Compound, Symmetry, System, Method, Remark, Result
NiAg2CuO4, #10, under biaxial strain of -1% in the (001) plane, PBEsol+DMFT, -, largest paramagnetic-state d-shell local moment at long times 1.757 μB; largest instantaneous d-shell magnetic moment 1.821 μB
Cr4Fe, #87, -, PBEsol+DMFT, -, largest paramagnetic-state d-shell local moment at long times 0.944 μB; largest instantaneous d-shell magnetic moment 1.991 μB; m*/m_band 1.677
BaCaRuGaO6, #216, -, PBEsol+DMFT, not the ground state, largest paramagnetic-state d-shell local moment at long times 2.310 μB; largest instantaneous d-shell magnetic moment 2.632 μB
Ti3Ir2RhIn3, #189, -, PBEsol+DMFT, -, largest paramagnetic-state d-shell local moment at long times 0.147 μB; largest instantaneous d-shell magnetic moment 1.589 μB; m*/m_band 1.150
Pd5Al3, #65, -, PBEsol+DMFT, -, largest paramagnetic-state d-shell local moment at long times 0.022 μB; largest instantaneous d-shell magnetic moment 0.703 μB; m*/m_band 1.018
CsCl-type RuSi, #221, -3.6% [111] uniaxial strain, PBEsol+DMFT, -, largest paramagnetic-state d-shell local moment at long times 0.017 μB; largest instantaneous d-shell magnetic moment 1.394 μB; m*/m_band 1.060
Mn4GaAlN2, #187, -, PBEsol+DMFT, -, largest paramagnetic-state d-shell local moment at long times 1.780 μB; largest instantaneous d-shell magnetic moment 2.546 μB
SrMn2Ge2, I4/mmm, "Al substituting for Ge, 1 in 10", PBEsol+DMFT, -, largest paramagnetic-state d-shell local moment at long times 3.455 μB; largest instantaneous d-shell magnetic moment 3.618 μB
CsCl-type FeAl, -, -, PBEsol+DMFT, -, largest paramagnetic-state d-shell local moment at long times 0.574 μB; largest instantaneous d-shell magnetic moment 1.724 μB; m*/m_band 1.698
Fe6Pt2PdNi, #99, -, PBEsol+DMFT, -, largest paramagnetic-state d-shell local moment at long times 2.626 μB; largest instantaneous d-shell magnetic moment 2.831 μB
NiSnIn, #74, -, PBEsol+DMFT, -, largest paramagnetic-state d-shell local moment at long times 0.048 μB; largest instantaneous d-shell magnetic moment 0.938 μB; m*/m_band 1.147
Cu3AgO4, #69, -, PBEsol+DMFT, -, largest paramagnetic-state d-shell local moment at long times 0.711 μB; largest instantaneous d-shell magnetic moment 0.908 μB
Mn4Ni5, I4/mmm, -, PBEsol+DMFT, not the ground state, largest paramagnetic-state d-shell local moment at long times 3.598 μB; largest instantaneous d-shell magnetic moment 3.743 μB
Y2FeC2, #12, -, PBEsol+DMFT, -, largest paramagnetic-state d-shell local moment at long times 0.600 μB; largest instantaneous d-shell magnetic moment 1.820 μB; m*/m_band 1.688
NiBiO4, #109, "(110) facet, 9.5 Å thick film", PBEsol+DMFT, -, largest paramagnetic-state d-shell local moment at long times 0.931 μB; largest instantaneous d-shell magnetic moment 1.394 μB
Pd6MnNiS8, #10, +1% [100] uniaxial strain, PBEsol+DMFT, -, largest paramagnetic-state d-shell local moment at long times 4.105 μB; largest instantaneous d-shell magnetic moment 4.200 μB